{"formula": "MnCs2Br5", "sg": "I4mm, no. 107", "xc": "r²SCAN+U+rVV10", "maximum local moment m_max [μB]": 3.98, "magnetization [T]": 0.16, "energy of the lowest non-ferromagnetic order relative to the ferromagnetic state [meV per magnetic atom]": 13}